According to r2SCAN meta-GGA, Ru7B3 (space group P63mc, #186) has a heat capacity at constant volume (50 K) of 41 J/(mol K), a heat capacity at constant volume (100 K) of 113 J/(mol K), a heat capacity at constant volume (200 K) of 181 J/(mol K), a heat capacity at constant volume (298 K) of 210 J/(mol K), a heat capacity at constant volume (600 K) of 238 J/(mol K) and a heat capacity at constant volume (1000 K) of 245 J/(mol K).

According to harmonic phonons (r²SCAN+U, with PBEsol+U's Born charges), Cu3MgV4O14 (space group P1, #1) has a S_vib (298 K, r2SCAN+U) of 442 J/(mol K), a CV at 298 K (harmonic, r²SCAN+U) of 400 J/(mol K), a lowest phonon frequency at cell-doubling wave vectors (r2SCAN+U, negative if imaginary) of 47 cm-1, an ω_upper/ω_lower of the lowest-lying phonon gap (r2SCAN+U, 1 if none) of 1.02, a r2SCAN+U maximum zone-center phonon frequency without the nonanalytic correction of 992 cm-1 and a r2SCAN+U most negative phonon frequency (0 if no imaginary modes) of 0 cm-1.

According to DFT (PBEsol), WTi2Si6 (space group C222, #21) has a lowest ω_opt(Γ) (< 0 if imaginary) of 123.0 cm-1, a linear CTE α_avg (300 K) of 7.582 10⁻⁶/K, an overall Grueneisen parameter (T = 300 K) of 1.554, a constant-pressure heat capacity at 300 K of 194.76 J/(mol K) and an entropy at 298.15 K of 185.49 J/(mol K).

According to PBEsol+DMFT, Co2Se (space group Cmcm, #63) has an electronic specific-heat coefficient γ of 18.429 mJ/(mol K²).

According to r2SCAN meta-GGA, NbRu3Ga2 (space group P4/mmm, #123) has an energy above the convex hull of 78 meV atom⁻¹, a cohesive energy Ec of 5.60 eV atom⁻¹, an electronic DOS g(EF) of 0.31 per eV per atom, an unrenormalised electronic heat capacity coefficient of 4.44 mJ/(mol K²) and a calculated density of 10.35 g/cm³.

According to PBEsol+DMFT, VCo4Ga3 (space group I4/mmm, #139) has an electronic specific-heat coefficient γ of 51.800 mJ/(mol K²).

At the r2SCAN meta-GGA level, doubly substituted Cu3Al (Cu → Fe at 4 of 18 Cu sites, Al → Ga at 1 of 6 Al sites) (remark: it fails the test of stability) shows a relative volume of formation of -4.44 %, a formation enthalpy of -0.121 eV/atom and a ΔE vs. competing phases of 0.064 eV/atom.

At the r2SCAN meta-GGA level, Sc2MnGaC (space group P4/mmm) shows an energy above the convex hull of 0.0 meV atom⁻¹, a cohesive energy Ec of 4.97 eV atom⁻¹, an electronic DOS g(EF) of 0.29 per eV per atom, an unrenormalised electronic heat capacity coefficient of 3.45 mJ/(mol K²) and a calculated density of 4.74 g/cm³.